According to PET-OMat-S (machine-learned potential), FeB (Pnma, #62) has a conventional cell volume of 63.75 Å³ and a number of formula units Z of 4. According to vdW-DF-C09, AgCuIn2Bi2 (F222, #22) has a unit cell volume of 565.3 Å³, a number of formula units Z of 4 and a volume per atom of 23.56 Å³. According to DFT-PBEsol, PbGe2SiO8 (P2) has a volume of the conventional unit cell of 121.2 Å³, a number of formula units Z of 1 and a volume per atom of 10.10 Å³. At the DFT-r2SCAN level, MnCo5Ga4 (P4/mmm, #123) (remark: doubtful) shows a cell volume V of 116.9 Å³, a number of atoms in the cell of 10 and a volume per atom of 11.69 Å³. According to DFT-PBE, Ru2OsRh2Ir3 (Cmmm, #65) has a volume of the conventional unit cell (Z = 2) of 226.4 Å³. According to r²SCAN+rVV10, Rb3AuCl2 (I4/mmm, #139) has a volume of the unit cell of 440.6 Å³ and a number of formula units Z of 2. At the optB86b-vdW level, Cd(OH)F (Pmn21, #31) shows a unit cell volume of 93.04 Å³, a number of atoms in the cell of 8 and a volume per atom of 11.63 Å³. At the r²SCAN+rVV10 level, CsS2 (P1, #1) shows a volume of the unit cell of 391.2 Å³, a number of formula units Z of 4 and a volume per atom of 32.60 Å³. At the r²SCAN+rVV10 level, SnHfO3 (R3m, #160) shows a unit-cell volume (hexagonal axes, Z = 3) of 213.1 Å³. According to DFT-r2SCAN, Hf2RhGa2 (C2/m, #12) has a unit-cell volume (Z = 4) of 352.2 Å³ and a volume per atom of 17.61 Å³. At the DFT-HSE06 level, Sr2PtAu (P4/mmm, #123) shows a unit-cell volume (4 atoms) of 106.4 Å³ and a volume per atom of 26.59 Å³. According to DFT-r2SCAN, La2NiRuO6 (P21/c, #14) has a cell volume (20 atoms) of 245.2 Å³. At the DFT (LDA) level, CoNiAl4 (R-3m, #166) shows a cell volume (hexagonal axes, 18 atoms) of 259.8 Å³. According to r²SCAN+rVV10, LiMg3BiTe2 (Pmn21, #31) has a volume of the unit cell (Z = 2) of 422.2 Å³. At the PET-OMAD-S (machine-learned potential) level, Pb4SnSe5 (I4/mmm, #139) shows a unit-cell volume of 560.8 Å³ and a number of formula units Z of 2. According to DFT-r2SCAN, SrMgZn (P4/nmm, #129) has a unit-cell volume of 168.4 Å³, a number of atoms in the cell of 6 and a volume per atom of 28.07 Å³. According to MACE-MPA-0 (machine-learned potential), YPtAs (P63mc, #186) has a volume of the conventional unit cell (6 atoms) of 123.6 Å³. According to DFT-r2SCAN, Nd2ScSi2 (P4/mbm, #127) has a cell volume (10 atoms) of 241.8 Å³. According to PET-OMat-S (machine-learned potential), Cs2TiF4Cl2 (C2/m, #12) (remark: doubtful: it relaxed to a cell whose proportions differ from the given one's by over 8%) has a cell volume V of 545.3 Å³, a number of formula units Z of 2 and a volume per atom of 30.30 Å³. At the PET-MAD-S 1.6 (machine-learned potential) level, ScSeF (P4/nmm, #129) shows a unit cell volume (6 atoms) of 91.24 Å³ and a volume per atom of 15.21 Å³. At the DFT-PBE level, α-PbO2-type SnO2 (Pbcn) shows a unit cell volume of 147.0 Å³ and a number of atoms in the cell of 12. At the rev-vdW-DF2 level, W3MoS8 (P-6m2, #187) shows a unit cell volume (12 atoms) of 215.6 Å³ and a volume per atom of 17.97 Å³. According to optB88-vdW, CeCoIn5 (P4/mmm, #123) has a unit-cell volume (Z = 1) of 162.5 Å³ and a volume per atom of 23.21 Å³. At the PET-OMat-S (machine-learned potential) level, Mn2Fe10Pt2CoNi (Imm2) shows a unit cell volume (Z = 2) of 398.2 Å³.